DFT results

V3Tc3MnRu [R3m], (10-11) surface
functional: r2SCAN+rVV10
surface energy: 3.41 J/m²

1T-PtTe2(0001)/tetragonal BaSe3(101)
functional: r2SCAN+rVV10
shortest distance across: 3.11 Å
interface dipole: 0.46 eV

Chevrel phase HoMo6S8
functional: r2SCAN meta-GGA
wavelength (dip in reflectance): 460 nm
reflectance (dip in reflectance): 39 %

AlPSe4 [I222]
functional: r2SCAN with spin–orbit coupling
valence spin splitting: 25 meV
conduction spin splitting: 0.00 meV
conduction spin splitting coefficient α: 0.05 eV Å